Task: estimate the r²SCAN+rVV10 result for Ba6AsSe3S2 (space group C2/m).
Answer: incompressibility 41 GPa

Task: estimate the HSE06 result for rhombohedral Pa2AmO7 (protactinium americium oxide) (space group R-3m).
Answer: calculated minimum direct energy gap 2.24 eV